With GGA-PBE, we obtain for InBaCsTe3 (Cmcm) a magnetic moment per formula unit of 0.00 μB.

Calculations on In2Sr3 (I4/mmm) with r²SCAN+rVV10 yield a total spin moment of 0.00 μB per formula unit.